First-principles data

Within r2SCAN, PbF2 (lead fluoride) (Pmn21) is found to have a volume of the unit cell of 95.52 Å³ and a number of atoms in the cell of 6.